MoSi<sub>2</sub>C<sub>3</sub> [I-4m2] was studied in PBEsol+DMFT, where its electronic heat capacity coefficient γ equals 10.158 mJ/(mol K²).

Within first-order quasi-harmonic phonons in HSE06 (with r2SCAN's k-mesh correction), SnMg<sub>2</sub>O<sub>4</sub> [Pbam] is found to have a mean linear thermal expansion at 300 K by HSE06 of 7.9 10⁻⁶/K, a mean linear thermal expansion from 300 to 1000 K by HSE06 of 9.6 10⁻⁶/K, a mean Grüneisen parameter at 300 K by HSE06 of 1.25, a thermal pressure coefficient at 300 K by HSE06 of 3.50 MPa/K, a Reuss bulk modulus at 300 K by HSE06 of 145.2 GPa and a heat capacity at constant pressure at 300 K by HSE06 of 132.3 J/(mol K).

ZnIrTi<sub>4</sub> [P4/mmm] was studied in r2SCAN meta-GGA, where its energy above hull equals 19 meV/atom, its cohesive energy equals 5.03 eV/atom, its states at Fermi level equals 0.62 per eV per atom, its unenhanced Sommerfeld coefficient equals 8.82 mJ/(mol K²), its density equals 7.92 g/cm³ and its formation energy with spin-orbit coupling equals -0.477 eV/atom.

Within r2SCAN meta-GGA, AgSF [P-1] is found to have an energy above hull of 76 meV/atom, a cohesive energy of 2.97 eV/atom, a states at Fermi level of 0.14 per eV per atom, an unenhanced Sommerfeld coefficient of 0.99 mJ/(mol K²) and a density of 5.15 g/cm³.

perovskite AlTi<sub>3</sub>C was studied in r2SCAN meta-GGA, where its mean linear thermal expansion coefficient at 300 K equals 6.262 10⁻⁶/K, its mean Grüneisen parameter at 300 K equals 1.281, its heat capacity at constant pressure at 300 K equals 104.35 J/(mol K) and its entropy at 298.15 K equals 108.35 J/(mol K).

Within PBEsol+DMFT, MoCo5Pt6 [Immm] (at 2 GPa) is found to have an electronic heat capacity coefficient γ of 150.7 mJ/(mol K²).

Within r2SCAN meta-GGA, In<sub>3</sub>RhSc<sub>3</sub>Ge<sub>2</sub> [P-62m] is found to have an energy above hull of 35 meV/atom, a cohesive energy of 4.30 eV/atom, a states at Fermi level of 0.31 per eV per atom, an unenhanced Sommerfeld coefficient of 6.57 mJ/(mol K²) and a density of 6.78 g/cm³.

Within r2SCAN meta-GGA, AlBa<sub>2</sub>Te<sub>3</sub>O<sub>12</sub> [R-3m] is found to have an energy above hull of 111 meV/atom, a cohesive energy of 4.58 eV/atom, a states at Fermi level of 0.12 per eV per atom, an unenhanced Sommerfeld coefficient of 5.0 mJ/(mol K²), a density of 5.60 g/cm³ and a formation energy with spin-orbit coupling of -1.866 eV/atom.

Within PBEsol+DMFT, Ni<sub>4</sub>BC [I422] is found to have an electronic heat capacity coefficient γ of 8.532 mJ/(mol K²).

Within r2SCAN+rVV10, IrTe<sub>2</sub>S<sub>6</sub> [C2/m] is found to have an energy above hull of 82 meV/atom, a cohesive energy of 3.56 eV/atom, a states at Fermi level of 0.20 per eV per atom, an unenhanced Sommerfeld coefficient of 4.23 mJ/(mol K²), a density of 5.18 g/cm³ and a formation energy with spin-orbit coupling of -0.100 eV/atom.

Within r2SCAN, harmonic, at constant volume, Zn<sub>2</sub>AgBO<sub>4</sub> [Pmn2<sub>1</sub>] is found to have a harmonic heat capacity at 298 K by r2SCAN of 142.4 J/(mol K).

ZnAu<sub>3</sub>Pd<sub>12</sub> [P4/mmm] was studied in r2SCAN meta-GGA, where its energy above hull equals 4 meV/atom, its cohesive energy equals 3.94 eV/atom, its states at Fermi level equals 1.06 per eV per atom, its unenhanced Sommerfeld coefficient equals 40.0 mJ/(mol K²), its density equals 13.13 g/cm³ and its formation energy with spin-orbit coupling equals -0.137 eV/atom.